First-principles data

compound	symmetry	method	wavenumber of the highest-lying longitudinal polar phonon [cm⁻¹]
LaPS4	I41/acd	r²SCAN and r²SCAN+rVV10	584